Calculated properties

According to r²SCAN, with independent particles, Cr8Tc (I4/mmm) has a film extinction coefficient at 248 nm of 3.61 and a film refractive index at 248 nm of 1.63.
At the r²SCAN with the gap of HSE06, with independent particles level, BiRuO$_{4}$ (P2$_{1}$/c, no. 14) shows a film extinction coefficient at 248 nm of 1.13 and a film refractive index at 248 nm of 2.27.